ordered BeTe0.75Se0.25 (space group I-42m) by HSE06 → calculated E_gap 2.74 eV
GaAlBaO4 (space group P1) by HSE06 → calculated E_gap 5.46 eV
YNiZn (space group Pmma) by r²SCAN → calculated E_gap 0.00 eV
TiSc2N3 (space group I4/mmm) by HSE12s → calculated E_gap 0.00 eV
ordered Sn0.125Ge0.75Si0.125 (space group I-4), +1% biaxial strain in the (001) plane by r²SCAN → calculated E_gap 0.29 eV
KFePaO5 (space group C2/c) by r2SCAN+U → calculated E_gap 0.50 eV
PdMo2Ta3 (space group P4/mmm) by r²SCAN → calculated E_gap 0.00 eV
C2H7AgN6O (space group P2_1/c) by HSE06 → calculated E_gap 4.52 eV
La3AlO (space group Pm-3m) by HISS → calculated E_gap 0.00 eV
Mg3YCs2F12 (space group R-3m) by HSE06 → calculated E_gap 0.00 eV
AlP(001) (space group P4_2/mnm), 7.8 Å film by HSE06 → calculated E_gap 2.78 eV; vs experiment: bulk AlP (zincblende, F-43m): band gap 2.41 eV (300 K, indirect)
Ce2AsI2 (space group P-3m1) by HSE06 → calculated E_gap 0.00 eV